Calculated properties

Within r2SCAN, Ba₁₅O₁₄ (R-3m, no. 166) is found to have a ratio of the second-largest to the largest principal plasma energy of 1, a planar-surface αs of 88 %, a plasmonic FOM (−Re ε/Im ε) at 1550 nm of 0.00, a reflectance R at λ = 1550 nm of 18 % and a difference in reflectivity between polarization directions at a wavelength of 1550 nm of 7 points.
Y3Cu2In3 (P-62m) was studied in r2SCAN+rVV10, where its ratio of the second-largest to the largest principal plasma energy equals 0.57, its planar-surface αs equals 41 %, its light transmittance τv of a layer of thickness 10 nm under daylight illumination equals 31 %, its plasmonic FOM (−Re ε/Im ε) at 633 nm equals 0.40, its reflectance R at λ = 633 nm equals 61 % and its difference in reflectivity between polarization directions at a wavelength of 633 nm equals 2 points.
Pd₁₆B₃ (C2/c, no. 15) was studied in r2SCAN, where its ratio of the second-largest to the largest principal plasma energy equals 0.96, its planar-surface αs equals 35 %, its light transmittance τv of a layer of thickness 10 nm under daylight illumination equals 27 %, its plasmonic FOM (−Re ε/Im ε) at 633 nm equals 0.46, its reflectance R at λ = 633 nm equals 62 % and its difference in reflectivity between polarization directions at a wavelength of 633 nm equals 2 points.
Within r2SCAN, Er6Ni2Ga (Immm) is found to have a ratio of the second-largest to the largest principal plasma energy of 0.83, a planar-surface αs of 42 %, a light transmittance τv of a layer of thickness 10 nm under daylight illumination of 26 %, a plasmonic FOM (−Re ε/Im ε) at 633 nm of 0.17, a reflectance R at λ = 633 nm of 57 % and a difference in reflectivity between polarization directions at a wavelength of 633 nm of 10 points.
AlSr₃Li (Cmcm, no. 63) was studied in r2SCAN+rVV10, where its ratio of the second-largest to the largest principal plasma energy equals 0.92, its planar-surface αs equals 42 %, its light transmittance τv of a layer of thickness 10 nm under daylight illumination equals 54 %, its plasmonic FOM (−Re ε/Im ε) at 633 nm equals 0.83, its reflectance R at λ = 633 nm equals 60 % and its difference in reflectivity between polarization directions at a wavelength of 633 nm equals 2 points.
BiY₆Ca₂Se₇ (Fm-3m, no. 225) was studied in r2SCAN, where its ratio of the second-largest to the largest principal plasma energy equals 1, its planar-surface αs equals 56 %, its light transmittance τv of a layer of thickness 10 nm under daylight illumination equals 74 %, its plasmonic FOM (−Re ε/Im ε) at 633 nm equals 0.03, its reflectance R at λ = 633 nm equals 25 % and its difference in reflectivity between polarization directions at a wavelength of 633 nm equals 0 points.
mercuric telluride (F-43m, no. 216) was studied in r2SCAN+rVV10 (remark: only rough, in a semimetal), where its ratio of the second-largest to the largest principal plasma energy equals 1.